Simulation summary

Calculations on Nd3Co4Sn13 [Pm-3n] with r2SCAN (remark: 4f levels left out) yield an energy above the ground-state hull of 38 meV/atom, a total density of states (TDOS) at E$_F$ of 0.36 per eV per atom, an unenhanced Sommerfeld coefficient γ of 17.0 mJ/(mol K²), a density ρ of 8.36 g/cm³ and a heat of formation with spin-orbit effects included of -0.280 eV/atom.
Calculations on BaSrAgZn [Amm2] with r2SCAN yield an energy above the ground-state hull of 22 meV/atom, a cohesion energy of 2.26 eV/atom, a total density of states (TDOS) at E$_F$ of 0.79 per eV per atom, an unenhanced Sommerfeld coefficient γ of 7.44 mJ/(mol K²) and a density ρ of 4.85 g/cm³.
With r2SCAN, we obtain for LaYCo$_2$Ge$_4$ [Amm2] an energy above the ground-state hull of 12 meV/atom, a cohesion energy of 4.76 eV/atom, a total density of states (TDOS) at E$_F$ of 0.42 per eV per atom, an unenhanced Sommerfeld coefficient γ of 7.92 mJ/(mol K²) and a density ρ of 7.16 g/cm³.
With r2SCAN, we obtain for Ca$_4$Ag$_3$Sn [R-3m] an energy above the ground-state hull of 35 meV/atom, a cohesion energy of 2.96 eV/atom, a total density of states (TDOS) at E$_F$ of 0.44 per eV per atom, an unenhanced Sommerfeld coefficient γ of 8.24 mJ/(mol K²), a density ρ of 4.85 g/cm³ and a heat of formation with spin-orbit effects included of -0.434 eV/atom.
With r2SCAN, we obtain for Y$_2$NiPt$_2$ [Immm] an energy above the ground-state hull of 105 meV/atom, a cohesion energy of 5.83 eV/atom, a total density of states (TDOS) at E$_F$ of 0.80 per eV per atom, an unenhanced Sommerfeld coefficient γ of 9.40 mJ/(mol K²), a density ρ of 10.53 g/cm³ and a heat of formation with spin-orbit effects included of -0.975 eV/atom.
With r2SCAN, we obtain for CoRuAlSi [Pmmm] an energy above the ground-state hull of 35 meV/atom, a cohesion energy of 5.43 eV/atom, a total density of states (TDOS) at E$_F$ of 0.22 per eV per atom, an unenhanced Sommerfeld coefficient γ of 2.12 mJ/(mol K²) and a density ρ of 7.57 g/cm³.
With r2SCAN, we obtain for K$_5$Cd$_3$F$_{12}$ [P-62m] an energy above the ground-state hull of 12 meV/atom, a cohesion energy of 3.52 eV/atom, a total density of states (TDOS) at E$_F$ of 0.53 per eV per atom, an unenhanced Sommerfeld coefficient γ of 25.2 mJ/(mol K²) and a density ρ of 3.71 g/cm³.
Calculations on CaYSn$_2$ [Amm2] with r2SCAN yield an energy above the ground-state hull of 42 meV/atom, a cohesion energy of 3.94 eV/atom, a total density of states (TDOS) at E$_F$ of 0.62 per eV per atom, an unenhanced Sommerfeld coefficient γ of 5.80 mJ/(mol K²), a density ρ of 5.31 g/cm³ and a heat of formation with spin-orbit effects included of -0.761 eV/atom.
With r²SCAN+U+rVV10, we obtain for Ag$_2$MnBr$_5$ [Cm] an energy above the ground-state hull of 74 meV/atom, a total density of states (TDOS) at E$_F$ of 0.45 per eV per atom, an unenhanced Sommerfeld coefficient γ of 8.48 mJ/(mol K²) and a density ρ of 4.98 g/cm³.
Calculations on NiV$_3$S$_6$ [P-1] with r2SCAN yield an energy above the ground-state hull of 36 meV/atom, a cohesion energy of 4.65 eV/atom, a total density of states (TDOS) at E$_F$ of 0.47 per eV per atom, an unenhanced Sommerfeld coefficient γ of 11.0 mJ/(mol K²) and a density ρ of 4.02 g/cm³.
Calculations on Ho$_3$Rh$_9$Sn$_3$Si$_2$ [P-62m] with r2SCAN (remark: 4f levels left out) yield an energy above the ground-state hull of 0.0 meV/atom, a total density of states (TDOS) at E$_F$ of 0.18 per eV per atom, an unenhanced Sommerfeld coefficient γ of 7.3 mJ/(mol K²), a density ρ of 10.7 g/cm³ and a heat of formation with spin-orbit effects included of -0.952 eV/atom.
Calculations on SrCu$_2$Al$_2$ [P4/nmm] with r2SCAN yield an energy above the ground-state hull of 83 meV/atom, a cohesion energy of 3.58 eV/atom, a total density of states (TDOS) at E$_F$ of 0.49 per eV per atom, an unenhanced Sommerfeld coefficient γ of 5.80 mJ/(mol K²) and a density ρ of 4.64 g/cm³.
Calculations on Nb$_7$W [I4/mmm] with r2SCAN yield an energy above the ground-state hull of 7 meV/atom, a cohesion energy of 6.63 eV/atom, a total density of states (TDOS) at E$_F$ of 1.21 per eV per atom, an unenhanced Sommerfeld coefficient γ of 22.72 mJ/(mol K²), a density ρ of 9.78 g/cm³ and a heat of formation with spin-orbit effects included of -0.004 eV/atom.
Calculations on Mg2GaAs [Cm] with r2SCAN yield an energy above the ground-state hull of 89 meV/atom, a cohesion energy of 2.75 eV/atom, a total density of states (TDOS) at E$_F$ of 0.10 per eV per atom, an unenhanced Sommerfeld coefficient γ of 0.92 mJ/(mol K²) and a density ρ of 3.70 g/cm³.
With r2SCAN, we obtain for Fe3CoNi6 [P21/m] an energy above the ground-state hull of 72 meV/atom, a cohesion energy of 4.74 eV/atom, a total density of states (TDOS) at E$_F$ of 0.62 per eV per atom, an unenhanced Sommerfeld coefficient γ of 14.5 mJ/(mol K²) and a density ρ of 8.79 g/cm³.
Calculations on Hf$_5$Co$_4$Cu [P4/mmm] with r2SCAN yield an energy above the ground-state hull of 19 meV/atom, a cohesion energy of 5.81 eV/atom, a total density of states (TDOS) at E$_F$ of 0.43 per eV per atom, an unenhanced Sommerfeld coefficient γ of 10.1 mJ/(mol K²), a density ρ of 12.3 g/cm³ and a heat of formation with spin-orbit effects included of -0.355 eV/atom.
With r2SCAN, we obtain for MnNi$_6$Rh$_5$ [Immm] an energy above the ground-state hull of 48 meV/atom, a cohesion energy of 4.90 eV/atom, a total density of states (TDOS) at E$_F$ of 0.85 per eV per atom, an unenhanced Sommerfeld coefficient γ of 24.1 mJ/(mol K²) and a density ρ of 10.28 g/cm³.
Calculations on ScPt$_6$Sn [P4/mmm] with r2SCAN yield an energy above the ground-state hull of 0.0 meV/atom, a cohesion energy of 5.94 eV/atom, a total density of states (TDOS) at E$_F$ of 0.52 per eV per atom, an unenhanced Sommerfeld coefficient γ of 9.76 mJ/(mol K²), a density ρ of 17.28 g/cm³ and a heat of formation with spin-orbit effects included of -0.729 eV/atom.
With r²SCAN+rVV10, we obtain for ordered NbTe$_{0.5}$Se$_{1.5}$ [P-6m2] an energy above the ground-state hull of 30 meV/atom, a cohesion energy of 4.90 eV/atom, a total density of states (TDOS) at E$_F$ of 0.46 per eV per atom, an unenhanced Sommerfeld coefficient γ of 3.27 mJ/(mol K²), a density ρ of 6.40 g/cm³ and a heat of formation with spin-orbit effects included of -0.873 eV/atom.
Calculations on CsGa$_2$Bi$_2$ [I4/mmm] with r²SCAN+rVV10 yield an energy above the ground-state hull of 0.0 meV/atom, a cohesion energy of 2.66 eV/atom, a total density of states (TDOS) at E$_F$ of 0.13 per eV per atom, an unenhanced Sommerfeld coefficient γ of 1.55 mJ/(mol K²), a density ρ of 6.72 g/cm³ and a heat of formation with spin-orbit effects included of -0.248 eV/atom.
Calculations on YIr$_6$Ge$_3$Si [P-6m2] with r2SCAN yield an energy above the ground-state hull of 0.0 meV/atom, a cohesion energy of 6.41 eV/atom, a total density of states (TDOS) at E$_F$ of 0.32 per eV per atom, an unenhanced Sommerfeld coefficient γ of 8.4 mJ/(mol K²), a density ρ of 14.62 g/cm³ and a heat of formation with spin-orbit effects included of -0.635 eV/atom.
Calculations on CePtSi2 [Cmcm] with r2SCAN yield an energy above the ground-state hull of 0.0 meV/atom, a cohesion energy of 5.82 eV/atom, a total density of states (TDOS) at E$_F$ of 0.68 per eV per atom, an unenhanced Sommerfeld coefficient γ of 6.36 mJ/(mol K²), a density ρ of 8.54 g/cm³ and a heat of formation with spin-orbit effects included of -1.066 eV/atom. In the lab, CePtSi2 (Cmcm) shows a Sommerfeld coefficient of 600 mJ/(mol K²).
Calculations on tetragonal neodymium nickel antimonide NdNi2Sb2 [No. 139] with r2SCAN (remark: 4f levels left out) yield an energy above the ground-state hull of 43 meV/atom, a total density of states (TDOS) at E$_F$ of 0.35 per eV per atom, an unenhanced Sommerfeld coefficient γ of 4.10 mJ/(mol K²), a density ρ of 8.37 g/cm³ and a heat of formation with spin-orbit effects included of -0.634 eV/atom.
With r2SCAN, we obtain for BaCuUS4 [P21/m] an energy above the ground-state hull of 34 meV/atom, a cohesion energy of 4.91 eV/atom, a total density of states (TDOS) at E$_F$ of 0.13 per eV per atom, an unenhanced Sommerfeld coefficient γ of 2.10 mJ/(mol K²), a density ρ of 5.89 g/cm³ and a heat of formation with spin-orbit effects included of -1.590 eV/atom.
Calculations on Na2Cr2VSe6 [C2/m] with r2SCAN yield an energy above the ground-state hull of 25 meV/atom, a cohesion energy of 3.64 eV/atom, a total density of states (TDOS) at E$_F$ of 0.23 per eV per atom, an unenhanced Sommerfeld coefficient γ of 5.9 mJ/(mol K²) and a density ρ of 4.61 g/cm³.
With r2SCAN, we obtain for Pd$_2$Pt$_3$Cu$_2$ [C2/m] an energy above the ground-state hull of 61 meV/atom, a cohesion energy of 4.78 eV/atom, a total density of states (TDOS) at E$_F$ of 0.96 per eV per atom, an unenhanced Sommerfeld coefficient γ of 15.82 mJ/(mol K²), a density ρ of 15.37 g/cm³ and a heat of formation with spin-orbit effects included of -0.065 eV/atom.
Calculations on CrRu$_2$ [Cm] with r2SCAN yield an energy above the ground-state hull of 79 meV/atom, a cohesion energy of 5.28 eV/atom, a total density of states (TDOS) at E$_F$ of 0.82 per eV per atom, an unenhanced Sommerfeld coefficient γ of 5.79 mJ/(mol K²) and a density ρ of 10.53 g/cm³.
With r2SCAN, we obtain for InZr$_3$S$_6$ [P2$_1$/m] an energy above the ground-state hull of 76 meV/atom, a cohesion energy of 5.26 eV/atom, a total density of states (TDOS) at E$_F$ of 0.40 per eV per atom, an unenhanced Sommerfeld coefficient γ of 9.5 mJ/(mol K²) and a density ρ of 4.46 g/cm³.
With r²SCAN+rVV10, we obtain for LiNpZrSe$_4$ [Imma] an energy above the ground-state hull of 39 meV/atom, a cohesion energy of 4.96 eV/atom, a total density of states (TDOS) at E$_F$ of 0.08 per eV per atom, an unenhanced Sommerfeld coefficient γ of 1.33 mJ/(mol K²), a density ρ of 5.76 g/cm³ and a heat of formation with spin-orbit effects included of -1.605 eV/atom.
Calculations on ZrTi3Mo2 [P4/mmm] with r2SCAN yield an energy above the ground-state hull of 83 meV/atom, a cohesion energy of 5.17 eV/atom, a total density of states (TDOS) at E$_F$ of 1.55 per eV per atom, an unenhanced Sommerfeld coefficient γ of 21.90 mJ/(mol K²) and a density ρ of 6.83 g/cm³.
Calculations on ScZrCu4Al2 [P4/mmm] with r2SCAN yield an energy above the ground-state hull of 0.0 meV/atom, a cohesion energy of 4.49 eV/atom, a total density of states (TDOS) at E$_F$ of 0.23 per eV per atom, an unenhanced Sommerfeld coefficient γ of 4.24 mJ/(mol K²) and a density ρ of 6.26 g/cm³.
With r2SCAN, we obtain for ScNiCu$_4$ [F-43m] an energy above the ground-state hull of 61 meV/atom, a cohesion energy of 4.19 eV/atom, a total density of states (TDOS) at E$_F$ of 0.77 per eV per atom, an unenhanced Sommerfeld coefficient γ of 10.86 mJ/(mol K²) and a density ρ of 7.68 g/cm³.